Q: What does r2SCAN+rVV10 give for Sb1 Se2 Ti2 in R3̄m?
A: The C11 is 90.7 GPa, the C12 is 31.2 GPa, the C13 is 21.6 GPa, the C33 is 58.4 GPa, the C44 is 15.6 GPa and the C14 is -6.4 GPa.

Task: estimate the r2SCAN+rVV10 result for Au1 Cu2 F8 in P1̄.
Answer: C44 9.3 GPa, C55 26.6 GPa, C66 7.8 GPa, C14 -1.5 GPa, C15 -11.9 GPa and C16 4.2 GPa

Q: What does r2SCAN give for Sc2FeRh5B2 in P4/mbm?
A: The C11 is 342 GPa, the C12 is 140 GPa, the C13 is 157 GPa, the C33 is 330 GPa, the C44 is 107 GPa and the C66 is 117 GPa.

Q: What does r2SCAN give for Bi1 In3 Mg12 in P4/mmm?
A: The C11 is 71.6 GPa, the C12 is 32.8 GPa, the C13 is 29.2 GPa, the C33 is 73.8 GPa, the C44 is 20.4 GPa and the C66 is 24.5 GPa.

Q: What does r2SCAN give for Ta5Pt in C2/m?
A: The C11 is 322 GPa, the C12 is 184 GPa, the C13 is 161 GPa, the C22 is 309 GPa, the C23 is 185 GPa and the C33 is 345 GPa.

Q: What does r2SCAN give for Fe4Co3Rh in P4/mmm?
A: The C11 is 358 GPa, the C12 is 84.2 GPa, the C13 is 155 GPa, the C33 is 295 GPa, the C44 is 138 GPa and the C66 is 68.7 GPa.

Task: estimate the r2SCAN result for Pt2 Sr2 Zn15 in R3̄m.
Answer: C11 152 GPa, C12 55.4 GPa, C13 46.2 GPa, C33 132 GPa, C44 27.6 GPa and C14 -0.2 GPa

Task: estimate the r2SCAN+rVV10 result for As1 Bi1 Se3 in P2₁/m (remark: elastically unstable).
Answer: C44 -9.5 GPa, C55 6.2 GPa, C66 3.6 GPa, C15 -5.2 GPa, C25 -3.1 GPa and C35 4.6 GPa

Task: estimate the r2SCAN+U result for Bi2 Fe1 O6 Ti1 in P1.
Answer: C45 -5.4 GPa, C46 -6.9 GPa and C56 -16.3 GPa

Task: estimate the r2SCAN result for Cr1 O5 Se1 in P1̄.
Answer: C24 5.3 GPa, C25 17.4 GPa, C26 39.3 GPa, C34 -28.9 GPa, C35 -35.3 GPa and C36 22.1 GPa

Task: estimate the r2SCAN result for CsLi7(P2O7)2 in P-1.
Answer: C44 33.4 GPa, C55 33.4 GPa, C66 31.5 GPa, C14 1.9 GPa, C15 -13.7 GPa and C16 5.4 GPa

Q: What does r2SCAN+rVV10 and r2SCAN give for defect chalcopyrite ZnGa₂Te₄?
A: The C11 is 56.3 GPa, the C12 is 25.9 GPa, the C13 is 28.6 GPa, the C33 is 58.6 GPa, the C44 is 31.5 GPa and the C66 is 30.6 GPa.

Q: What does r2SCAN give for Al1 Au4 Ca2 Zn3 in P4̄m2?
A: The C11 is 82.1 GPa, the C12 is 72.9 GPa, the C13 is 85.3 GPa, the C33 is 105 GPa, the C44 is 20.0 GPa and the C66 is 14.1 GPa.

Task: estimate the r2SCAN result for Pt2 Rh3 Ti4 in C2/m.
Answer: C46 18.7 GPa

Task: estimate the r2SCAN result for Ca2 Ge2 In3 in Cmmm.
Answer: C11 81.4 GPa, C12 27.7 GPa, C13 28.3 GPa, C22 94.0 GPa, C23 18.4 GPa and C33 74.4 GPa

Q: What does r2SCAN give for ErO(OH) in P21/m?
A: The C44 is 50.8 GPa, the C55 is 64.0 GPa, the C66 is 94.0 GPa, the C15 is 6.3 GPa, the C25 is 11.2 GPa and the C35 is -11.1 GPa.

Q: What does r2SCAN give for C3 S6 Sc1 Ta6 in C2/m?
A: The C44 is 69.7 GPa, the C55 is 69.3 GPa, the C66 is 101 GPa, the C15 is 3.9 GPa, the C25 is -0.3 GPa and the C35 is 1.9 GPa.

Task: estimate the r2SCAN result for Ge1 Hf1 in Cmcm.
Answer: C44 39.6 GPa, C55 140 GPa and C66 55.7 GPa

Q: What does r2SCAN+rVV10 give for I1 La1 O2 Sr1 in Cmcm?
A: The C11 is 104 GPa, the C12 is 19.5 GPa, the C13 is 21.0 GPa, the C22 is 48.8 GPa, the C23 is 20.1 GPa and the C33 is 110 GPa.

Task: estimate the r2SCAN+rVV10 result for CuC₃H₆S₃I in P1̄.
Answer: C44 7.2 GPa, C55 4.8 GPa, C66 7.9 GPa, C14 -2.1 GPa, C15 -0.8 GPa and C16 0.4 GPa

Task: estimate the r2SCAN result for Au5 Mn2 Pd5 in C2/m.
Answer: C11 203 GPa, C12 138 GPa, C13 135 GPa, C22 197 GPa, C23 140 GPa and C33 201 GPa

Q: What does r2SCAN+rVV10 give for P2 Sr3 in I4̄2d?
A: The C11 is 80.1 GPa, the C12 is 13.0 GPa, the C13 is 17.4 GPa, the C33 is 83.2 GPa, the C44 is 21.8 GPa and the C66 is 16.6 GPa.

Q: What does r2SCAN give for Al4 Ga3 Nb2 in C2/m?
A: The C44 is 94.2 GPa, the C55 is 35.8 GPa, the C66 is 85.3 GPa, the C15 is -22.9 GPa, the C25 is -13.2 GPa and the C35 is 3.2 GPa.

Q: What does r2SCAN give for Y2O2Te in I4/mmm?
A: The C11 is 198 GPa, the C12 is 45.1 GPa, the C13 is 40.9 GPa, the C33 is 135 GPa, the C44 is 21.7 GPa and the C66 is 65.9 GPa.

Task: estimate the r2SCAN result for Ga2 Mg5 Rh4 in P1̄.
Answer: C11 215 GPa, C12 50.4 GPa, C13 63.7 GPa, C22 184 GPa, C23 87.6 GPa and C33 172 GPa

Task: estimate the r2SCAN result for Co1 In8 Tm2 in P4/mmm.
Answer: C11 120 GPa, C12 40.1 GPa, C13 42.0 GPa, C33 119 GPa, C44 29.7 GPa and C66 38.3 GPa

Task: estimate the r2SCAN result for Ca1 Cu3 Pd2 in P6/mmm.
Answer: C11 167 GPa, C12 79.7 GPa, C13 81.5 GPa, C33 234 GPa and C44 50.7 GPa

Q: What does r2SCAN+rVV10 give for Ca1 P15 in P1̄?
A: The C24 is 12.9 GPa, the C25 is -5.3 GPa, the C26 is 45.9 GPa, the C34 is -2.2 GPa, the C35 is 3.7 GPa and the C36 is 2.8 GPa.

Q: What does r2SCAN give for Ag2CrF8 in P-1?
A: The C24 is 2.0 GPa, the C25 is 2.3 GPa, the C26 is -1.6 GPa, the C34 is -2.5 GPa, the C35 is 3.4 GPa and the C36 is 0.6 GPa.

Q: What does r2SCAN give for Y5Rh4Ir in P4/mmm?
A: The C11 is 150 GPa, the C12 is 112 GPa, the C13 is 100 GPa, the C33 is 159 GPa, the C44 is 40.4 GPa and the C66 is 42.3 GPa.

Task: estimate the r2SCAN result for Al1 P1 Pd5 in P4/mmm.
Answer: C11 257 GPa, C12 174 GPa, C13 130 GPa, C33 288 GPa, C44 69.4 GPa and C66 112 GPa

Q: What does r2SCAN give for Al7 Ca1 Ni5 in Imm2?
A: The C11 is 260 GPa, the C12 is 68.5 GPa, the C13 is 57.5 GPa, the C22 is 268 GPa, the C23 is 57.5 GPa and the C33 is 285 GPa.